Calculated properties

Formula, Space group, System, Method, Remark, Result
rutile (TiO2), -, In replacing Ti (In_{Ti}), HSE06, further charges may be stable, (+/0) level relative to the valence band maximum 0.00 eV; (+/0) level's depth below the conduction band minimum 3.40 eV; (0/-) level relative to the valence band maximum 0.26 eV; (0/-) level's depth below the conduction band minimum 3.14 eV
CoCrSe2, Pmm2, "(001) surface, ending in Se over CoCr", r2SCAN+rVV10, -, average surface energy 0.18 J/m^2; cleavage energy per unit area 22.2 meV/Å²; average isotropic surface stress (positive = tensile) 0.1 N/m
tetragonal Si1 Zn4, "I-42m, #121", -, HSE06, without LO-TO splitting, ω_max(Γ) 313 cm⁻¹
orthorhombic Hf2 O8 Ti1 V1, "C222, #21", -, r2SCAN, -, maximum distance from V to its first-shell neighbors 1.957 Å
double perovskite Sr2ZnUO6, -, -, PBEsol, -, mean atomic volume 13.7 Å³/atom
triclinic Co1 Mn2 N4 Ru1, "P1, #1", -, r2SCAN, "metallic, and in good metals electrons carry most of the heat", Pugh's ratio B/G 2.46; speed of longitudinal sound waves 5.35 km/s; shear sound velocity 2.75 km/s; Debye sound velocity v_D 3.08 km/s; Debye temperature 418 K; minimum phonon thermal conductivity 1.3 W/(m K)
C12H12Cl4N2Pt, P-1, -, r2SCAN+rVV10, -, formation enthalpy -0.20 eV/atom
tetragonal Ag1 In3 Sn4 Sr2, "P-4m2, #115", -, r2SCAN, -, orbital-resolved DOS at E_F for Sr 4d (eV⁻¹ per Sr atom) 0.17; orbital-resolved DOS at E_F for Ag 4d (eV⁻¹ per Ag atom) 0.034; orbital-resolved DOS at E_F for In 5s (eV⁻¹ per In atom) 0.091; orbital-resolved DOS at E_F for In 5p (eV⁻¹ per In atom) 0.16; orbital-resolved DOS at E_F for Sn 5s (eV⁻¹ per Sn atom) 0.061; orbital-resolved DOS at E_F for Sn 5p (eV⁻¹ per Sn atom) 0.29
orthorhombic Co2 Fe1 Mn1 Ni4, "Pmm2, #25", -, PBEsol+DMFT, -, long-time d-shell moment in the paramagnet (maximum over sites) 3.425 Bohr magnetons; max. d-shell μ_inst 3.610 Bohr magnetons
CsNaPb2I6, R3, -, r2SCAN+rVV10, -, ΔE_hull 62 meV per atom; atomization energy per atom 2.73 eV/atom; mass density 4.90 g/cc; DFT+SOC formation energy -0.993 eV/atom
cubic Ca1 Ga4 O8 Zn1, "F-43m, #216", -, r2SCAN, -, formation enthalpy -2.20 eV/atom
Fe2Ni5Ga, Fmmm, -, r2SCAN+DMFT at 600 K with a fixed double counting, -, "relative resistivity variation (assumed scattering rate 1/τ → 0.1/τ) 7 %; paramagnetic PF (DMFT, 600 K) 0.2 μW/(cm K²); electronic thermal conductivity κ_e in the paramagnetic state at 600 K from DMFT 15.2 W/(m K)"
rhombohedral ordered ZnSe0.8S0.2, "R3m, #160", "Tm replacing Zn (Tm_{Zn}), site 3a at 0 0 0", r2SCAN with HSE06 band edges, 4f levels left out, (+/0) level relative to the valence band maximum 2.43 eV; (+/0) level's depth below the conduction band minimum 0.02 eV
alpha-quartz SiO2, P3221, Hf on Si's site next to interstitial Cu, r2SCAN, -, metastable (+/0) level relative to the valence band maximum 5.06 eV
orthorhombic Rh2 Ta1, "Pnma, #62", -, r2SCAN, -, modulus of elasticity in shear 69 GPa; Young's modulus 191 GPa
hexagonal Cu2 Ti1, "P6/mmm, #191", -, BEEF-vdW, -, lowest zone-center optical phonon frequency (negative if imaginary) 70.28 cm⁻¹
tetragonal Fe1 In3 Pd12, "P4/mmm, #123", -, r2SCAN, -, orbital-resolved DOS at E_F for Fe 3d (eV⁻¹ per Fe atom) 0.49; orbital-resolved DOS at E_F for Pd 4d (eV⁻¹ per Pd atom) 0.62; orbital-resolved DOS at E_F for In 5s (eV⁻¹ per In atom) 0.16; orbital-resolved DOS at E_F for In 5p (eV⁻¹ per In atom) 0.16
monoclinic Ga2 I8 Na1, "C2/m, #12", -, HSE06, -, computed energy gap for one spin direction 2.82 eV
monoclinic Ge1 Rb1 S2 Se1 Tl1, "C2/m, #12", -, r2SCAN+rVV10, -, mean atomic volume 29.2 Å³/atom
trigonal In1 S3 Si1, "P-31m, #162", electrons, r2SCAN with spin–orbit coupling, -, max. power factor/τ (T = 300 K) 8.5 ×10¹⁰ W/(m K² s); max. power factor/τ (T = 600 K) 25 ×10¹⁰ W/(m K² s); max. power factor/τ (T = 900 K) 42 ×10¹⁰ W/(m K² s)
monoclinic Cm(SO4)(OH), "P21/c, #14", -, r2SCAN, -, ΔE_hull 0.0 meV per atom; atomization energy per atom 5.11 eV/atom; mass density 6.57 g/cc; net magnetic moment 0.00 μB per formula unit; DFT+SOC formation energy -2.189 eV/atom
trigonal ordered Sc4.5In1.5N, "P-3m1, #164", -, r2SCAN, -, formation enthalpy -1.01 eV/atom
monoclinic Hf1 O4 W1, "C2/m, #12", -, r2SCAN, -, net magnetic moment μ 0.00 μB/atom
SbSBr, Pnma, electrons, r2SCAN with spin–orbit coupling, -, thermoelectric power at room temperature and a carrier density of 1e+18 cm⁻³ -565 μV/K; thermoelectric power at room temperature and a carrier density of 1e+19 cm⁻³ -367 μV/K; thermoelectric power at room temperature and a carrier density of 1e+20 cm⁻³ -176 μV/K; thermoelectric power at room temperature and a carrier density of 1e+21 cm⁻³ -25 μV/K